tetragonal BaSrW2O8 (I-4, tetragonal) by HSE06 hybrid DFT -> conventional cell volume (24 atoms) 382.7 Å³, volume per atom 15.95 Å³